Computed values

| formula | space group | case | theory | remark | result |
|---|---|---|---|---|---|
| Mg2C3 | #12 | S interstitial | r²SCAN | for that concentration alone | binding energy of a single interstitial S atom -1.86 eV |
| Al5Ge | #65 | S interstitial | r²SCAN | - | binding energy of a single interstitial S atom -0.97 eV; ΔV_rel(S_i) 34.6 Å^3; net cell magnetic moment change ΔM for one added S atom 0.00 Bohr magnetons |